DFT results

| compound | symmetry | case | theory | result |
|---|---|---|---|---|
| RbS2Sm | R-3m | - | HSE06 hybrid DFT | high-frequency dielectric constant 4.39; optical index n 2.09; birefringence Δn 0.214; sub-bandgap reflectance 0.125; electronic polarisability 14.3 Å³ per formula unit |
| HfS6Sn2 | P-3m1 | on the lattice of HfSn2Se6 | HSE06+D3(BJ) | theoretical lowest direct bandgap 2.503 eV |